With HSE06, we obtain for Be2BCN (space group P63/mmc) a volume of the unit cell of 67.60 Å³ and a number of formula units Z of 2.
With PBEsol, we obtain for Ni2 Pd1 Pt1 Si4 (space group Pm) a volume of the unit cell (8 atoms) of 106.0 Å³ and a volume per atom of 13.25 Å³.
Calculations on Cl2 Fr2 I4 Mn1 (space group I4/mmm) with HSE06 yield a volume of the unit cell (Z = 2) of 751.3 Å³ and a volume per atom of 41.74 Å³.
Calculations on Be4 Ga3 Mn9 (space group P4/mmm) with r2SCAN yield a volume of the unit cell of 191.5 Å³ and a number of formula units Z of 1.
Calculations on In1 Pd5 Se2 (space group I4/mmm) with r2SCAN yield a volume of the unit cell of 303.2 Å³ and a number of formula units Z of 2.
With PBE, we obtain for Rb2FeCl6 (space group I4/mmm) a volume of the unit cell of 514.8 Å³ and a number of formula units Z of 2.
With r2SCAN, we obtain for O1 Zr2 (space group P-3m1) a volume of the unit cell of 48.27 Å³ and a number of atoms in the cell of 3.
Calculations on B2 TaMo with PET-OMat-S (machine-learned potential) yield a volume of the unit cell (Z = 1) of 33.69 Å³.